When monoclinic KTlIn2Cl4 (P2/m) is calculated with DFT-r2SCAN, the softest optical mode frequency at q = 0 (negative if unstable) is -41.26 1/cm.
We ran PET-OMAD-S+D3(BJ) (machine-learned potential) on tetragonal In2GaN3 (P-4m2) and found that its softest optical mode frequency at q = 0 (negative if unstable) is 68.07 1/cm.
We ran DFT-r2SCAN on tetragonal NiCo2Pt (P4/mmm) and found that its softest optical mode frequency at q = 0 (negative if unstable) is 130.9 1/cm.
When ScMo5 (Cmmm) is calculated with PET-OMAD-S (machine-learned potential), the softest optical mode frequency at q = 0 (negative if unstable) is 179.7 1/cm.
We ran MACE-MPA-0+D3(BJ) (machine-learned potential) on trigonal Ge3Ga3Sb3SeS2 (P31m) (-1% uniaxial deformation along [11-20]) and found that its softest optical mode frequency at q = 0 (negative if unstable) is 31.71 1/cm.
We ran DFT-r2SCAN on triclinic ordered Sr0.5Ca0.5IBr (P-1) and found that its softest optical mode frequency at q = 0 (negative if unstable) is 35.20 1/cm, its average electronic part of the relative permittivity is 3.461 and its static refractive index n(0) averaged over directions is 1.860.
When Mg2CaI6 (C2/m) is calculated with PET-OMat-S+D3(BJ) (machine-learned potential), the softest optical mode frequency at q = 0 (negative if unstable) is 37.43 1/cm.
We ran HISS+SOC on TiS (P-6m2) and found that its softest optical mode frequency at q = 0 (negative if unstable) is 345.1 1/cm.
We ran DFT-r2SCAN on SrMg2Bi2 (I4/mmm) (+2% biaxial strain in the (001) plane) and found that its softest optical mode frequency at q = 0 (negative if unstable) is 37.58 1/cm.
When dhcp Pd (P63/mmc) (+0.8% uniaxial deformation along [11-20]) is calculated with MACE-MPA-0 (machine-learned potential), the softest optical mode frequency at q = 0 (negative if unstable) is 54.84 1/cm.
We ran CHGNet 0.3.0 (machine-learned potential) on YRhIn2 (Cmcm) (+1.6% biaxial strain in the (100) plane, other dimensions held) and found that its softest optical mode frequency at q = 0 (negative if unstable) is 37.64 1/cm.
We ran PET-MAD-S 1.6 (machine-learned potential) on Al4AsSb3 (Amm2) and found that its softest optical mode frequency at q = 0 (negative if unstable) is 46.86 1/cm, its lattice thermal conductivity at 300 K, averaged over x, y and z is 31.27 W/m-K and its direction-averaged lattice contribution to the thermal conductivity at 300 K with every element isotopically pure is 31.91 W/m-K.
When unstrained B (beta-rhombohedral, R-3m) is measured, the electronic permittivity is 8.4 (polycrystal, short-wavelength side of the 21 um absorption band). When unstrained B (phase not stated) is measured, the refractive index is 3.2 (at 1000 nm). When α-B (+1.5% uniaxial deformation along [11-20]) is calculated with DFT-r2SCAN, the softest optical mode frequency at q = 0 (negative if unstable) is 486.0 1/cm, the average electronic part of the relative permittivity is 9.013 and the static refractive index n(0) averaged over directions is 3.002.
When rhombohedral ordered CdS0.4Se0.6 (R3m) (+1% equibiaxial strain in (0001), other strain components zero) is calculated with DFT-r2SCAN, the softest optical mode frequency at q = 0 (negative if unstable) is 25.87 1/cm.
We ran DFT-PBEsol on fluorite-type PtSn2 (Fm-3m) (+1% (111) biaxial strain) and found that its softest optical mode frequency at q = 0 (negative if unstable) is 123.8 1/cm.
When tetragonal Cu2HgSiS4 (I-42m) is calculated with PET-MAD-S 1.6 (machine-learned potential), the softest optical mode frequency at q = 0 (negative if unstable) is 44.18 1/cm, the lattice thermal conductivity at 300 K, averaged over x, y and z is 1.243 W/m-K, the phonon thermal conductivity κph in the plane normal to c at 300 K is 1.399 W/m-K, the lattice thermal conductivity in the c direction at 300 K is 0.931 W/m-K and the direction-averaged lattice contribution to the thermal conductivity at 300 K with every element isotopically pure is 1.248 W/m-K.
We ran DFT-PBEsol on trigonal Sn3Pb3Si2 (P3m1) and found that its softest optical mode frequency at q = 0 (negative if unstable) is 17.82 1/cm.
We ran PET-OMAD-S (machine-learned potential) on NiAlGe (F-43m) and found that its softest optical mode frequency at q = 0 (negative if unstable) is 211.5 1/cm.
When rhombohedral Ga5N2Sb3 (R3m) is calculated with DFT-r2SCAN, the softest optical mode frequency at q = 0 (negative if unstable) is 30.17 1/cm.
We ran DFT-PBEsol on cubic MgCuP (F-43m) and found that its softest optical mode frequency at q = 0 (negative if unstable) is 132.2 1/cm and its birefringence (ne − no) is 0.000.
When monoclinic In2Te (C2/m) (-1.5% (001) biaxial strain) is calculated with DFT-r2SCAN, the softest optical mode frequency at q = 0 (negative if unstable) is 22.51 1/cm.
We ran DFT-PBEsol on orthorhombic W2MoSi (Ama2) and found that its softest optical mode frequency at q = 0 (negative if unstable) is 111.9 1/cm, its λ is 0.418 and its conduction-electron mean free path at 300 K is 7.629 nm.
We ran DFT-PBEsol on HfNbBN (R3m) and found that its softest optical mode frequency at q = 0 (negative if unstable) is 143.8 1/cm, its phonon-limited in-plane resistivity ρab at 300 K is 27.43 μΩ·cm, its phonon contribution to the c-axis resistivity at 300 K is 25.41 μΩ·cm, its λ is 0.682 and its conduction-electron mean free path at 300 K is 4.191 nm.
We ran DFT-HSE06 on cubic CaMgZnAl (F-43m) (under 6 GPa) and found that its softest optical mode frequency at q = 0 (negative if unstable) is 138.8 1/cm.
We ran r2SCAN+D4 on tetragonal AlGa2PAs2 (I-4m2) (+3% uniaxial deformation along [100]) and found that its softest optical mode frequency at q = 0 (negative if unstable) is 88.65 1/cm, its average electronic part of the relative permittivity is 9.707 and its static refractive index n(0) averaged over directions is 3.116.
We ran rev-vdW-DF2 on 1T-PtTe2 (-0.8% (0001) biaxial strain) and found that its softest optical mode frequency at q = 0 (negative if unstable) is 109.0 1/cm.
We ran DFT-r2SCAN on trigonal In2BP2Sb (P3m1) and found that its softest optical mode frequency at q = 0 (negative if unstable) is 26.83 1/cm.
We ran DFT-r2SCAN on tetragonal ordered SnS0.5Se0.5 (I41/amd) (in the unit cell of Pb2SSe) and found that its softest optical mode frequency at q = 0 (negative if unstable) is -122.0 1/cm.
When rhombohedral Rb2AuI (R-3m) is calculated with DFT-PBEsol, the softest optical mode frequency at q = 0 (negative if unstable) is 41.39 1/cm, the average electronic part of the relative permittivity is 3.322, the static refractive index n(0) averaged over directions is 1.823 and the birefringence (ne − no) is 0.000.
We ran DFT-r2SCAN on trigonal Sr3SSe2 (P-3m1) (-0.5% uniaxial deformation along [1-100]) and found that its softest optical mode frequency at q = 0 (negative if unstable) is 79.56 1/cm.
When rhombohedral ordered Cd0.25Zn0.75S0.75Se0.25 (R3m) (shear strain of +3% between the [0001] and [11-20] directions) is calculated with DFT-PBEsol, the softest optical mode frequency at q = 0 (negative if unstable) is 40.82 1/cm.
When trigonal InCuS2 (P3m1) (in the unit cell of YCuS2) is calculated with DFT-r2SCAN, the softest optical mode frequency at q = 0 (negative if unstable) is 65.91 1/cm.